Calculated properties

PBEsol run on iron thallium germanide (Fe6TlGe) [#123] finished: lowest optical-branch frequency at the BZ center (negative for an imaginary mode) = 97.85 1/cm
r2SCAN+D3(BJ) run on NiAgC4N4 [Cmcm] finished: lowest optical-branch frequency at the BZ center (negative for an imaginary mode) = 16.48 1/cm
MACE-MPA-0 (machine-learned potential) run on Co2PdPtFe8 [C2/m] finished: lowest optical-branch frequency at the BZ center (negative for an imaginary mode) = 46.93 1/cm
PBEsol run on ordered CdS0.4Se0.6 [#119] finished: lowest optical-branch frequency at the BZ center (negative for an imaginary mode) = 34.66 1/cm, Tr(κ_L)/3 at room temperature = 7.680 W m⁻¹ K⁻¹, lattice thermal conductivity perpendicular to the c axis at room temperature = 8.209 W m⁻¹ K⁻¹, directionally averaged lattice thermal conductivity at room temperature without isotope scattering = 7.895 W m⁻¹ K⁻¹
MACE-MPA-0 (machine-learned potential) run on ZrSn3S5Se3 [#160] finished: lowest optical-branch frequency at the BZ center (negative for an imaginary mode) = 49.35 1/cm
MEAM (force field) run on B2 TiCo [Pm-3m], +6.75% shear strain between [001] and [110] finished: lowest optical-branch frequency at the BZ center (negative for an imaginary mode) = 273.8 1/cm
r2SCAN+D3(BJ) run on gold aluminum sulfide (AuAlS2) [#72] finished: lowest optical-branch frequency at the BZ center (negative for an imaginary mode) = 52.63 1/cm, Tr(κ_L)/3 at room temperature = 8.913 W m⁻¹ K⁻¹, directionally averaged lattice thermal conductivity at room temperature without isotope scattering = 8.982 W m⁻¹ K⁻¹
PBEsol run on titanium molybdenum silicide (TiMoSi2) [#25] finished: lowest optical-branch frequency at the BZ center (negative for an imaginary mode) = 182.6 1/cm, electron-phonon coupling strength λ = 0.412, electron mean free path at room temperature = 6.842 nm
PET-OMat-S (machine-learned potential) run on intermetallic NbMo2 [#123] finished: lowest optical-branch frequency at the BZ center (negative for an imaginary mode) = 92.24 1/cm
PBEsol run on In3AlP2Sb2 [#156], in the Ga3AlP2Sb2 lattice finished: lowest optical-branch frequency at the BZ center (negative for an imaginary mode) = -32.29 1/cm
SevenNet-0 (machine-learned potential) run on Ba4As2HBr [R-3m], +3% biaxial strain in the (0001) plane, other dimensions held (remark: doubtful: it relaxed to a cell whose proportions differ from the given one's by over 8%) finished: lowest optical-branch frequency at the BZ center (negative for an imaginary mode) = 21.67 1/cm
PBEsol run on PdAg5 [Cmmm], +2.4% biaxial strain in the (100) plane, other dimensions held finished: lowest optical-branch frequency at the BZ center (negative for an imaginary mode) = 88.70 1/cm